First-principles data

According to r2SCAN+rVV10, C4H4N6 (space group Fdd2) has a C 2p electron count per atom (filled states) of 2.8, a VBM-referenced center of mass of the occupied C 2p partial DOS of -4.33 eV, a H 1s electron count per atom (filled states) of 0.7, a VBM-referenced center of mass of the occupied H 1s partial DOS of -6.04 eV, a N 2p electron count per atom (filled states) of 3.1 and a VBM-referenced center of mass of the occupied N 2p partial DOS of -4.11 eV.
At the r2SCAN+rVV10 level, germanium telluride (space group Pnma) shows a VBM-referenced center of mass of the occupied Te 5p partial DOS of -3.03 eV.
At the r2SCAN meta-GGA level, YScPd4Ga2 (space group P-6m2) shows a R at λ = 450 nm of 45 %, a R at λ = 550 nm of 36 %, a R at λ = 633 nm of 55 % and a R at λ = 650 nm of 58 %.
At the r2SCAN meta-GGA level, BaCoNiP2 (space group I-4m2) shows an EFG V_zz (Ba) of -8.75 ×10²¹ V/m², a quadrupole asymmetry parameter for barium of 0.01, a magnitude of the Ba quadrupole coupling constant of 49.9 MHz, a highest zero-field quadrupole resonance frequency of the Ba nuclei of 25.0 MHz, an EFG V_zz (Co) of -3.41 ×10²¹ V/m² and a quadrupole asymmetry parameter for cobalt of 0.01.
According to r2SCAN+rVV10 with HSE06 band edges, Mg at the La position (MgLa) in La2CuGaSe5 (space group Cmc21) (site 4a at 0 0.12 0, in the growth that favours it most) has a formation energy (charge 0, Fermi level at VBM) of 2.01 eV and a formation energy (charge -1, Fermi level at VBM) of 2.04 eV.
At the r2SCAN meta-GGA level, Rh2In2Ga (space group Immm) shows an unscreened Drude ħω_p of 6.06 eV, a minimum unscreened plasma energy over polarizations of 4.65 eV, an energy of the lowest-lying plasmon of 13.80 eV, a localized surface plasmon resonance quality factor −ε_1/ε_2 at 633 nm of 0.25, a solar absorptance α_s (opaque) of 41 % and a visible light transmittance of a 10 nm film of 43 %.
According to vdW-DF2, Sc3VO4Br4 (space group Fmm2) (at 3 GPa) has a net magnetization of 0.2 μ_B/atom.
According to HSE06 hybrid DFT, B2SiGe3P2 (space group C2) has a mass density of 4.192 g/cm3, an avg. NN distance r_NN of 2.111 Å, a unit-cell parameter a of 11.29 Å, a unit-cell parameter b of 5.087 Å, a c of 5.083 Å and a β (conventional cell) of 116.6 degrees.
According to r2SCAN meta-GGA, CuAgGa2 (space group R3m) has an ε″ (interband, 3 eV) of 9.8 and an ε″ (interband, 5 eV) of 5.1.
At the r2SCAN meta-GGA level, Ir2SnPb7 (space group Cm) (+1.5% biaxial strain in the (001) plane, other dimensions held) (remark: doubtful) shows a strain energy of 5.638 meV per atom.
At the r2SCAN meta-GGA level, Ca3BCNBr2 (space group Pnma) shows a Br 4p electron count per atom (filled states) of 5.7 and a VBM-referenced center of mass of the occupied Br 4p partial DOS of -3.92 eV.
At the r2SCAN+U shifted to the HSE06 gap level, LiGdUF8 (space group I-4) shows an absorption threshold for vertical transitions at α = 1 μm⁻¹ of 4.85 eV, a calculated absorption threshold measured from the band-gap energy of 1.39 eV, an absorption threshold for vertical transitions at α = 10 μm⁻¹ of 7.10 eV, an absorption coefficient at 589 nm from direct transitions of 0.00 per μm and an ideal solar cell efficiency for a 0.5 μm thick absorber with direct absorption only of 0.1 %.
At the r2SCAN meta-GGA level, a dilute P solute in Ba4Si23 (space group Pm-3n) (remark: it replaces Si) shows a solution energy at the solubility limit of 1.11 eV and a solute relaxation volume of 6.6 Å³ per solute atom.
According to r2SCAN meta-GGA, lanthanum orthoantimonate (space group I41/a) has a mean atomic volume of 14 Å3/atom.
According to r2SCAN meta-GGA, Ca2AuZn3Ge4 (space group P-4m2) has a reflectance dip wavelength of 560 nm and a reflectance at the dip minimum of 48 %.
According to HSEsol, AuCu2SbS4 (space group I-42m) has a mean atomic volume of 20 Å3/atom.